First-principles data

With r2SCAN, we obtain for LaZn7 (Immm) an ε1 at 633 nm of -7.4 and an imaginary dielectric function ε2(633 nm) of 21. Calculations on orthorhombic TbAl4 (#74) with r2SCAN yield an ε1 at 633 nm of -6.9 and an imaginary dielectric function ε2(633 nm) of 39. Calculations on monoclinic SrPtAg (#14) with r2SCAN yield an ε1 at 633 nm of 0.58 and an imaginary dielectric function ε2(633 nm) of 12. With r2SCAN+U+rVV10, we obtain for trigonal InV2Cl6 (#162) an ε1 at 633 nm of 3.2 and an imaginary dielectric function ε2(633 nm) of 0.04. Calculations on tetragonal BaAg2BiS4 (#121) with r2SCAN+rVV10 yield an ε1 at 633 nm of 9.9 and an imaginary dielectric function ε2(633 nm) of 2.0. With r2SCAN, we obtain for orthorhombic HfZrRh (#63) an ε1 at 633 nm of 3.3 and an imaginary dielectric function ε2(633 nm) of 27. Calculations on hexagonal Mg2SbN (#194) with r2SCAN yield an ε1 at 633 nm of 0.56 and an imaginary dielectric function ε2(633 nm) of 11. With r2SCAN, we obtain for monoclinic In5Sn6 (#12) an ε1 at 633 nm of -32 and an imaginary dielectric function ε2(633 nm) of 29. With r2SCAN, we obtain for cubic Au4Sn3 (#220) an ε1 at 633 nm of -30 and an imaginary dielectric function ε2(633 nm) of 25. With r2SCAN, we obtain for monoclinic Sr3Mg2Pd4 (#12) an ε1 at 633 nm of -4.6 and an imaginary dielectric function ε2(633 nm) of 8.0. Calculations on tetragonal Zr2FeIn (#123) with r2SCAN yield an ε1 at 633 nm of 7.0 and an imaginary dielectric function ε2(633 nm) of 25. Calculations on monoclinic CuAu3Al2 (#12) with r2SCAN yield an ε1 at 633 nm of -11 and an imaginary dielectric function ε2(633 nm) of 20. Calculations on tetragonal Mn2CoInC (#123) with r2SCAN yield an ε1 at 633 nm of 1.1 and an imaginary dielectric function ε2(633 nm) of 12. With r2SCAN, we obtain for monoclinic ZrAgZn11 (#12) an ε1 at 633 nm of 0.98 and an imaginary dielectric function ε2(633 nm) of 25. With r2SCAN, we obtain for hexagonal BaPdAu (#187) an ε1 at 633 nm of 4.0 and an imaginary dielectric function ε2(633 nm) of 10. With r2SCAN, we obtain for monoclinic Y4SiAs2S (#10) an ε1 at 633 nm of 6.6 and an imaginary dielectric function ε2(633 nm) of 9.3.